HSE06 run on Mn7Pd9 in I4/mmm finished: net spin moment = 0.29 Bohr magnetons per atom
r²SCAN run on MgLa2MoO6 in R-3 finished: net spin moment = 0.20 Bohr magnetons per atom
MGGAC run on MnCo in Pm-3m finished: net spin moment = 2.05 Bohr magnetons per atom
rev-vdW-DF2 run on BiSb2Te4 in R-3m finished: net spin moment = 0.00 Bohr magnetons per atom